DFT results

1. SrCaLi (#129): HSEsol cell volume 245.8 Å³, number of atoms in the cell 6
2. Ba2Fe2Rh2BiAs3 (#5): DFT-HSE06 unit cell volume 432.7 Å³, number of atoms in the cell 20, volume per atom 21.64 Å³
3. Mn4O7 (R-3): r²SCAN+U unit cell volume (hexagonal axes) 737.9 Å³, number of formula units Z 6
4. Mg2Cd3S2Te3 (#160): DFT-PBEsol unit cell volume (hexagonal axes) 890.8 Å³, number of formula units Z 3
5. Cs2LiCr3F12 (#166): r²SCAN+U unit cell volume (hexagonal axes, 54 atoms) 808.4 Å³
6. Ga3AsSb2 (#156): PET-MAD-S 1.6 (machine-learned potential) unit-cell volume 161.2 Å³, number of formula units Z 1, volume per atom 26.86 Å³
7. Hf2Ge2SeS (#99): DFT (LDA) unit cell volume 103.2 Å³, number of formula units Z 1, volume per atom 17.21 Å³
8. gallium(III) antimonide (GaSb): PW91 volume of the unit cell (Z = 4) 239.9 Å³, volume per atom 29.99 Å³
9. CsNaHgS2 (#119): DFT-PBEsol unit cell volume (10 atoms) 270.4 Å³
10. HfW2N3 (#155): DFT-PBEsol cell volume V (hexagonal axes, Z = 6) 377.3 Å³
11. NaCuMoN2 (P-4m2): PET-OMAD-S (machine-learned potential) unit cell volume 72.11 Å³, number of atoms in the cell 5, volume per atom 14.42 Å³
12. B2CSe (#122): DFT (LDA) unit-cell volume 153.0 Å³, number of formula units Z 4
13. ZnHgTe2 (P21/m): r²SCAN+rVV10 unit cell volume (8 atoms) 250.3 Å³, volume per atom 31.29 Å³
14. HfNiSi (I4/mmm): DFT-r2SCAN unit cell volume (12 atoms) 175.5 Å³
15. α-caesium antimony chloride (#164): r²SCAN+rVV10 volume of the unit cell 449.4 Å³, number of atoms in the cell 14
16. CoNiGe2 (P21): DFT (LDA) unit cell volume (8 atoms) 96.28 Å³
17. perovskite lanthanum rhodium oxide: DFT-PBE volume of the conventional unit cell (Z = 4) 255.8 Å³, volume per atom 12.79 Å³
18. K2Mn3Cl8 (#12): r²SCAN+U+rVV10 cell volume V (Z = 2) 695.0 Å³
19. Cd2GeSiP4 (#82): PET-OMAD-S (machine-learned potential) cell volume V 344.2 Å³, number of formula units Z 2, volume per atom 21.51 Å³
20. ThCr2Si2-type YIr2Si2: DFT-PBEsol volume of the unit cell 161.5 Å³, number of atoms in the cell 10
21. MgPd4 (#65): DFT-r2SCAN unit-cell volume (20 atoms) 302.0 Å³
22. TaTi2SiC4 (#156): DFT (LDA) volume of the conventional unit cell 98.67 Å³, number of formula units Z 1, volume per atom 12.33 Å³
23. Sn5MgO6 (#99): rev-vdW-DF2 volume of the unit cell 215.2 Å³, number of atoms in the cell 12
24. Pd3NiSiGe3 (#6): DFT-PBEsol cell volume 118.9 Å³, number of atoms in the cell 8